Simulation summary

compound & space group & case & functional & result \\
\hline
La2Co4SiGeN2 & Amm2 & spins ferromagnetic & r2SCAN & DOS within ~0.4 eV of E$_{F}$ 0.604 states/eV per atom; spin polarisation near the Fermi level -26.56 %; largest atomic spin magnetic moment 1.192 μB \\
Cu2RhSe4 & P2/m & neutral N interstitial, 28-atom cell & HSE06 & DOS within ~0.4 eV of E$_{F}$ 0.281 states/eV per atom \\
V2CrMn & P4/mmm & Zn substituting for Mn, 1 in 8 & HSE12 & DOS within ~0.4 eV of E$_{F}$ 0.460 states/eV per atom \\
Al$_{4}$CoRh$_{2}$ & P4/mmm, #123 & Ni on the Rh site (NiRh) (site 1 of 2), 1 in 8 & LDA & DOS within ~0.4 eV of E$_{F}$ 0.472 states/eV per atom; M$_{tot}$ per cell 0.000 μB; largest atomic spin magnetic moment 0.000 μB \\
CuSn2Sb3 & Cm & - & vdW-DF & DOS within ~0.4 eV of E$_{F}$ 0.221 states/eV per atom \\
IrBaO$_{2}$ & Cmcm, #63 & - & LDA & DOS within ~0.4 eV of E$_{F}$ 0.344 states/eV per atom \\
AlRuTi & Amm2, #38 & - & r2SCAN & DOS within ~0.4 eV of E$_{F}$ 0.941 states/eV per atom \\
μ-Ni$_{6}$Ta$_{7}$ & - & - & r2SCAN & DOS within ~0.4 eV of E$_{F}$ 0.889 states/eV per atom \\
Sc$_{2}$SiGe & Pm, #6 & - & PBEsol & DOS within ~0.4 eV of E$_{F}$ 0.517 states/eV per atom; frequency of the highest optical mode at Γ in the computed cell 358.8 cm^-1; mixing enthalpy with respect to Cmcm ScSi and Cmcm ScGe 7.411 meV/atom \\
HfZrPt4Ni2 & I4/mmm & - & AM05 & DOS within ~0.4 eV of E$_{F}$ 0.333 states/eV per atom; mixing enthalpy with respect to P4/mmm HfPt$_{2}$Ni and P4/mmm ZrPt$_{2}$Ni 1.108 meV/atom \\
AlCo$_{6}$Mg$_{5}$ & Immm, #71 & - & r2SCAN+rVV10 & DOS within ~0.4 eV of E$_{F}$ 0.547 states/eV per atom; spin polarisation near the Fermi level -37.99 %; largest atomic spin magnetic moment 1.629 μB \\
Mg$_{2}$Ni$_{3}$W & P4/mmm, #123 & - & r2SCAN+rVV10 & DOS within ~0.4 eV of E$_{F}$ 0.534 states/eV per atom \\
NbTi$_{5}$N$_{6}$ & P$\bar{3}$m1, #164 & - & vdW-DF3-opt1 & DOS within ~0.4 eV of E$_{F}$ 0.432 states/eV per atom \\
Mo$_{3}$TiC$_{2}$N$_{2}$ & P3m1, #156 & neutral Ti on the Mo site (TiMo) (site 1 of 3), 32-atom cell & HSE06 & DOS within ~0.4 eV of E$_{F}$ 0.233 states/eV per atom; spin polarisation near the Fermi level -9.80 %; M$_{tot}$ per cell 4.548 μB; largest atomic spin magnetic moment 0.550 μB \\
Mg$_{2}$Sr$_{5}$Ba$_{5}$ & C2/m, #12 & neutral Mg monovacancy (VMg), 36-atom cell & r2SCAN & DOS within ~0.4 eV of E$_{F}$ 1.364 states/eV per atom \\
Ir$_{3}$Fe & P4/mmm, #123 & Be on the Ir site (BeIr) (site 1 of 2), 1 in 24 & r2SCAN & DOS within ~0.4 eV of E$_{F}$ 0.877 states/eV per atom; M$_{tot}$ per cell 0.000 μB; largest atomic spin magnetic moment 3.216 μB \\
SnPtMg$_{4}$ & R$\bar{3}$m, #166 & - & mBEEF & DOS within ~0.4 eV of E$_{F}$ 0.396 states/eV per atom \\
Mo$_{2}$VZrN$_{4}$ & P2/m, #10 & P2/m order with 67% unlike pairs & HSE06 & DOS within ~0.4 eV of E$_{F}$ 0.355 states/eV per atom \\
Sn$_{3}$Si$_{3}$C$_{4}$Ge$_{2}$ & Cm, #8 & +1.6% biaxial strain in the (001) plane, other dimensions held & LDA & DOS within ~0.4 eV of E$_{F}$ 0.122 states/eV per atom \\
Pb$_{3}$Si$_{5}$Ge$_{8}$ & R3m, #160 & - & r2SCAN+rVV10 & DOS within ~0.4 eV of E$_{F}$ 0.131 states/eV per atom \\
Rh2Cu & P-3m1 & neutral Cu-on-Rh antisite, 27-atom cell & r2SCAN+D3(BJ) & DOS within ~0.4 eV of E$_{F}$ 1.127 states/eV per atom \\
TiTa3Mo4 & P4/mmm & Hf substituting for Ta (site 2 of 3), 1 in 12 & HSE06 & DOS within ~0.4 eV of E$_{F}$ 0.903 states/eV per atom \\
Al$_{2}$CuRu$_{2}$ & I4mm, #107 & - & rev-vdW-DF2 & DOS within ~0.4 eV of E$_{F}$ 0.883 states/eV per atom \\
AlFeSi & I4mm, #107 & neutral Al monovacancy (VAl), 27-atom cell & PBEsol & DOS within ~0.4 eV of E$_{F}$ 0.239 states/eV per atom; spin polarisation near the Fermi level 47.03 %; M$_{tot}$ per cell 6 μB; largest atomic spin magnetic moment 0.866 μB \\